intermetallic AgZn4Ga2 (No. 1) by r2SCAN -> energy above hull 102 meV/atom, cohesive energy 1.98 eV/atom, states at Fermi level 0.26 per eV per atom, unenhanced Sommerfeld coefficient 4.27 mJ/(mol K²), density 7.19 g/cm³
YAlTeO6 (No. 163) by r2SCAN -> vibrational entropy (50 K) 6.3 J/(mol K), vibrational entropy (100 K) 28.8 J/(mol K), vibrational entropy (200 K) 85.5 J/(mol K), vibrational entropy (298 K) 140.4 J/(mol K), vibrational entropy (600 K) 269.1 J/(mol K), vibrational entropy (1000 K) 377.1 J/(mol K)
Y8As3NSe4 (R-3m) by r2SCAN -> energy above hull 73 meV/atom, cohesive energy 5.44 eV/atom, states at Fermi level 0.34 per eV per atom, unenhanced Sommerfeld coefficient 12.8 mJ/(mol K²), density 5.69 g/cm³
Lu2AsPO8 (No. 119) by PBEsol -> mean electronic relative permittivity 3.561, mean linear thermal expansion coefficient at 300 K 4.325 10⁻⁶/K, thermal expansion coefficient across the c axis at 300 K 3.788 10⁻⁶/K, thermal expansion coefficient along the c axis at 300 K 5.399 10⁻⁶/K, mean Grüneisen parameter at 300 K 0.780, heat capacity at constant pressure at 300 K 213.0 J/(mol K)
intermetallic Y3Rh2Ag (No. 123) by PBEsol+DMFT -> electronic heat capacity coefficient γ 10.650 mJ/(mol K²)
intermetallic Ni4IrCu2 (No. 12) by PBEsol+DMFT -> electronic heat capacity coefficient γ 32.977 mJ/(mol K²)
intermetallic Mg5Pd2Ga5 (No. 12) by r2SCAN -> energy above hull 25 meV/atom, cohesive energy 2.94 eV/atom, states at Fermi level 0.27 per eV per atom, unenhanced Sommerfeld coefficient 7.6 mJ/(mol K²), density 5.24 g/cm³
YCu2Sn2 (P21/m) by r2SCAN -> energy above hull 41 meV/atom, cohesive energy 4.06 eV/atom, states at Fermi level 0.29 per eV per atom, unenhanced Sommerfeld coefficient 3.40 mJ/(mol K²), density 7.45 g/cm³, formation energy with spin-orbit coupling -0.374 eV/atom
cerium thorium telluride (Ce2Th2Te7) (No. 8) by r2SCAN+rVV10 -> energy above hull 13 meV/atom, cohesive energy 5.09 eV/atom, states at Fermi level 0.03 per eV per atom, unenhanced Sommerfeld coefficient 0.7 mJ/(mol K²), density 7.56 g/cm³, formation energy with spin-orbit coupling -1.547 eV/atom
intermetallic FeCo6Pt12 (No. 148) by r2SCAN -> energy above hull 43 meV/atom, cohesive energy 5.47 eV/atom, states at Fermi level 0.79 per eV per atom, unenhanced Sommerfeld coefficient 35.5 mJ/(mol K²), density 17.13 g/cm³, formation energy with spin-orbit coupling -0.129 eV/atom
nickel zinc carbide (Ni6Zn2C) (No. 225), (111) facet, 16.6 Å film by PBEsol+DMFT -> electronic heat capacity coefficient γ 12.204 mJ/(mol K²)
hafnium aluminum nitride (Hf6Al2N) (No. 225) by r2SCAN -> energy above hull 108 meV/atom, cohesive energy 6.17 eV/atom, states at Fermi level 0.90 per eV per atom, unenhanced Sommerfeld coefficient 19.17 mJ/(mol K²), density 11.33 g/cm³, formation energy with spin-orbit coupling -0.597 eV/atom